Computed values

strontium hexafluorogermanate (R-3) by DFT-r2SCAN => CBM effective mass 0.65 m_e
Na2HgZrSe4 (sodium mercury zirconium selenide) (P2/m) by r²SCAN+rVV10 => CBM effective mass 0.62 m_e
RbGdTe2 (rubidium gadolinium telluride) (R-3m) by r²SCAN+rVV10 => CBM effective mass 0.64 m_e
C6H5BrN2 (P-1) by DFT (LDA) (remark: doubtful) => CBM effective mass 4.46 m_e